AlGaSb (Al fraction 0.5)/InAs heterojunction, strained to InAs (001) by HSE06 + SOC → electron barrier from the first layer into the second layer -1.29 eV, hole barrier from the first layer into the second layer 0.409 eV, calculated energy gap of the first layer 1.18 eV, calculated energy gap of the second layer 0.300 eV
β-(Al<sub>0.375</sub>Ga<sub>0.625</sub>)<sub>2</sub>O<sub>3</sub>/β-AlGaO<sub>3</sub> heterojunction, strained to β-Al<sub>1.5</sub>Ga<sub>0.5</sub>O<sub>3</sub> (−201) by a dielectric-dependent hybrid + SOC → electron barrier from the first layer into the second layer 0.273 eV, calculated energy gap of the first layer 6.10 eV, calculated energy gap of the second layer 6.46 eV
In<sub>0.625</sub>Al<sub>0.1875</sub>Ga<sub>0.1875</sub>P/AlAsP (P fraction 0.8125) heterojunction, strained to GaAs<sub>0.8125</sub>P<sub>0.1875</sub> (001) by HSE06 + SOC → electron barrier from the first layer into the second layer -0.434 eV, hole barrier from the first layer into the second layer 0.329 eV, calculated energy gap of the first layer 2.040 eV, calculated energy gap of the second layer 1.935 eV
In<sub>0.875</sub>Ga<sub>0.125</sub>As<sub>0.8125</sub>P<sub>0.1875</sub>/InAsP (P fraction 0.75) heterojunction, strained to In<sub>0.6875</sub>Ga<sub>0.3125</sub>As (001) by HSE06 + SOC → electron barrier from the first layer into the second layer 0.257 eV, hole barrier from the first layer into the second layer 0.265 eV, calculated energy gap of the first layer 0.538 eV, calculated energy gap of the second layer 1.060 eV
InAlAs (In fraction 0.8125)/AlSb heterojunction, strained to GaSb (001) by HSE06 + SOC → electron barrier from the first layer into the second layer 1.161 eV, hole barrier from the first layer into the second layer -0.252 eV, calculated energy gap of the first layer 0.548 eV, calculated energy gap of the second layer 1.456 eV
InGaP (In fraction 0.5)/In<sub>0.375</sub>Al<sub>0.5</sub>Ga<sub>0.125</sub>As<sub>0.9375</sub>P<sub>0.0625</sub> heterojunction, strained to GaAs (001) by HSE06 + SOC → electron barrier from the first layer into the second layer 0.0260 eV, hole barrier from the first layer into the second layer -0.325 eV, calculated energy gap of the first layer 1.94 eV, calculated energy gap of the second layer 1.64 eV
Ba0.5Pb0.5Ti0.5Ge0.5O3/BaSn0.5Ge0.5O3 on BaSn0.5Ge0.5O3(001) by a dielectric-dependent hybrid + SOC (remark: this method failed a lab check: barrier for electrons) → electron barrier from the first layer into the second layer -2.191 eV
AlAs0.75Sb0.25/In0.625Ga0.375As on InP(001) by HSE06 + SOC → electron barrier from the first layer into the second layer -0.779 eV, hole barrier from the first layer into the second layer -0.185 eV, calculated energy gap of the first layer 1.500 eV, calculated energy gap of the second layer 0.536 eV
CdSe/Zn<sub>0.625</sub>Cd<sub>0.375</sub>Se<sub>0.5</sub>Te<sub>0.5</sub> heterojunction, strained to Zn<sub>0.125</sub>Cd<sub>0.875</sub>Se (001) by HSE06 + SOC → electron barrier from the first layer into the second layer 0.659 eV, hole barrier from the first layer into the second layer -0.479 eV, calculated energy gap of the first layer 1.37 eV, calculated energy gap of the second layer 1.55 eV
KTa<sub>0.75</sub>Nb<sub>0.25</sub>O<sub>3</sub>/K<sub>0.5</sub>Ag<sub>0.5</sub>NbO<sub>3</sub> heterojunction, strained to LaGa<sub>0.75</sub>Lu<sub>0.25</sub>O<sub>3</sub> (001) by a dielectric-dependent hybrid + SOC (remark: this method failed a lab check: barrier for electrons) → electron barrier from the first layer into the second layer -0.346 eV
Al<sub>0.3125</sub>Ga<sub>0.6875</sub>P<sub>0.6875</sub>Sb<sub>0.3125</sub>/Hg<sub>0.4375</sub>Zn<sub>0.5625</sub>S<sub>0.4375</sub>Se<sub>0.5625</sub> heterojunction, strained to GaAs<sub>0.6875</sub>Sb<sub>0.3125</sub> (110) by HSE06 + SOC (remark: this method failed a lab check: barrier for electrons) → electron barrier from the first layer into the second layer -0.941 eV
In0.1875Al0.8125P/GaAs0.4375P0.5625 on GaAs0.1875P0.8125(001) by HSE06 + SOC → electron barrier from the first layer into the second layer 0.531 eV, hole barrier from the first layer into the second layer -0.735 eV, calculated energy gap of the first layer 2.141 eV, calculated energy gap of the second layer 1.937 eV
Ge/SiGe (Ge fraction 0.84375) heterojunction, strained to Ge (001) by HSE06 + SOC → electron barrier from the first layer into the second layer 0.0280 eV, hole barrier from the first layer into the second layer 0.0999 eV, calculated energy gap of the first layer 0.716 eV, calculated energy gap of the second layer 0.844 eV
In<sub>0.3125</sub>Ga<sub>0.6875</sub>As<sub>0.4375</sub>P<sub>0.5625</sub>/AlAsP (P fraction 0.125) heterojunction, strained to GaAs (001) by HSE06 + SOC → electron barrier from the first layer into the second layer 0.0384 eV, hole barrier from the first layer into the second layer 0.394 eV, calculated energy gap of the first layer 1.54 eV, calculated energy gap of the second layer 1.97 eV
Al<sub>0.25</sub>Ga<sub>0.75</sub>As<sub>0.625</sub>Sb<sub>0.375</sub>/Al<sub>0.8125</sub>Ga<sub>0.1875</sub>As<sub>0.625</sub>Sb<sub>0.375</sub> heterojunction, strained to Al<sub>0.5</sub>Ga<sub>0.5</sub>As (110) by HSE06 + SOC → electron barrier from the first layer into the second layer -0.223 eV, hole barrier from the first layer into the second layer 0.220 eV, calculated energy gap of the first layer 0.981 eV, calculated energy gap of the second layer 0.978 eV
GaAs/GaAsSb (Sb fraction 0.25) heterojunction, strained to GaAs (001) by HSE06 + SOC → electron barrier from the first layer into the second layer 0.0212 eV, hole barrier from the first layer into the second layer -0.384 eV, calculated energy gap of the first layer 1.30 eV, calculated energy gap of the second layer 0.941 eV
Hg0.5Mg0.5S0.5Te0.5/InP0.5Sb0.5 on InP0.5Sb0.5(110) by HSE06 + SOC (remark: this method failed a lab check: barrier for electrons) → electron barrier from the first layer into the second layer -0.027 eV
InGaAs (In fraction 0.875)/InAlAs (In fraction 0.8125) heterojunction, strained to In<sub>0.8125</sub>Al<sub>0.1875</sub>As (001) by HSE06 + SOC → electron barrier from the first layer into the second layer 0.245 eV, hole barrier from the first layer into the second layer 0.123 eV, calculated energy gap of the first layer 0.349 eV, calculated energy gap of the second layer 0.717 eV
InAsSb (Sb fraction 0.25)/AlGaSb (Al fraction 0.6875) heterojunction, strained to InAs<sub>0.6875</sub>Sb<sub>0.3125</sub> (110) by HSE06 + SOC (remark: a layer has next to no gap) → electron barrier from the first layer into the second layer 1.278 eV, hole barrier from the first layer into the second layer -0.100 eV, calculated energy gap of the first layer 0.001 eV, calculated energy gap of the second layer 1.179 eV
AlGaAs (Al fraction 0.3125)/In<sub>0.1875</sub>Ga<sub>0.8125</sub>As<sub>0.375</sub>P<sub>0.625</sub> heterojunction, strained to GaAs (001) by HSE06 + SOC → electron barrier from the first layer into the second layer -0.0844 eV, hole barrier from the first layer into the second layer 0.0554 eV, calculated energy gap of the first layer 1.72 eV, calculated energy gap of the second layer 1.69 eV
InP/InAsP (P fraction 0.5625) heterojunction, strained to InP (110) by HSE06 + SOC → electron barrier from the first layer into the second layer -0.157 eV, hole barrier from the first layer into the second layer -0.308 eV, calculated energy gap of the first layer 1.384 eV, calculated energy gap of the second layer 0.919 eV
ZnO/MgZnO (Mg fraction 0.375) heterojunction, strained to Mg<sub>0.375</sub>Zn<sub>0.625</sub>O (10−10) by HSE06 + SOC → electron barrier from the first layer into the second layer 0.483 eV, calculated energy gap of the first layer 2.47 eV, calculated energy gap of the second layer 3.31 eV
Al<sub>0.625</sub>Ga<sub>0.375</sub>As<sub>0.3125</sub>P<sub>0.6875</sub>/In<sub>0.0625</sub>Al<sub>0.9375</sub>As<sub>0.1875</sub>P<sub>0.8125</sub> heterojunction, strained to GaAs (001) by HSE06 + SOC → electron barrier from the first layer into the second layer -0.181 eV, hole barrier from the first layer into the second layer 0.236 eV, calculated energy gap of the first layer 1.848 eV, calculated energy gap of the second layer 1.903 eV
ZnCdS (Zn fraction 0.4375)/GaAs heterojunction, strained to Ge (110) by HSE06 + SOC (remark: this method failed a lab check: barrier for electrons) → electron barrier from the first layer into the second layer 0.321 eV
SiGe (Ge fraction 0.25)/SiGe (Ge fraction 0.53125) heterojunction, strained to Si<sub>0.75</sub>Ge<sub>0.25</sub> (001) by HSE06 + SOC → electron barrier from the first layer into the second layer 0.144 eV, hole barrier from the first layer into the second layer -0.285 eV, calculated energy gap of the first layer 1.020 eV, calculated energy gap of the second layer 0.879 eV
AgTaO<sub>3</sub>/K<sub>0.5</sub>Ag<sub>0.5</sub>NbO<sub>3</sub> heterojunction, strained to K<sub>0.5</sub>Ag<sub>0.5</sub>NbO<sub>3</sub> (001) by a dielectric-dependent hybrid + SOC (remark: this method failed a lab check: barrier for electrons) → electron barrier from the first layer into the second layer -0.720 eV
InP/Ge heterojunction, strained to In<sub>0.75</sub>Ga<sub>0.25</sub>P (110) by HSE06 + SOC (remark: this method failed a lab check: barrier for electrons) → electron barrier from the first layer into the second layer -0.237 eV; vs lab value: the interface of Ge with InP: conduction band offset 0.04 eV (Ge's edge is the higher, (110) face, amorphous Ge on InP(110), photoemission)
CaSnO<sub>3</sub>/LaAl<sub>0.5</sub>In<sub>0.5</sub>O<sub>3</sub> heterojunction, strained to SrTiO<sub>3</sub> (001) by a dielectric-dependent hybrid + SOC (remark: this method failed a lab check: barrier for electrons) → electron barrier from the first layer into the second layer 1.850 eV
In<sub>0.0625</sub>Al<sub>0.625</sub>Ga<sub>0.3125</sub>As/In<sub>0.375</sub>Ga<sub>0.625</sub>As<sub>0.9375</sub>Sb<sub>0.0625</sub> heterojunction, strained to In<sub>0.3125</sub>Ga<sub>0.6875</sub>As (001) by HSE06 + SOC → electron barrier from the first layer into the second layer -0.727 eV, hole barrier from the first layer into the second layer -0.422 eV, calculated energy gap of the first layer 1.797 eV, calculated energy gap of the second layer 0.648 eV
GaAsP (P fraction 0.1875)/In<sub>0.5</sub>Ga<sub>0.5</sub>As<sub>0.1875</sub>P<sub>0.8125</sub> heterojunction, strained to GaAs (001) by HSE06 + SOC → electron barrier from the first layer into the second layer -0.0288 eV, hole barrier from the first layer into the second layer 0.264 eV, calculated energy gap of the first layer 1.46 eV, calculated energy gap of the second layer 1.69 eV
β-Al<sub>0.75</sub>In<sub>0.5</sub>Ga<sub>0.75</sub>O<sub>3</sub>/β-(In<sub>0.125</sub>Ga<sub>0.875</sub>)<sub>2</sub>O<sub>3</sub> heterojunction, strained to β-Ga<sub>2</sub>O<sub>3</sub> (001) by a dielectric-dependent hybrid + SOC → electron barrier from the first layer into the second layer -0.229 eV, calculated energy gap of the first layer 4.990 eV, calculated energy gap of the second layer 4.863 eV
CdSSe (Se fraction 0.6875)/ZnSTe (Te fraction 0.9375) heterojunction, strained to ZnS<sub>0.0625</sub>Te<sub>0.9375</sub> (001) by HSE06 + SOC → electron barrier from the first layer into the second layer 1.283 eV, hole barrier from the first layer into the second layer -0.889 eV, calculated energy gap of the first layer 1.547 eV, calculated energy gap of the second layer 1.942 eV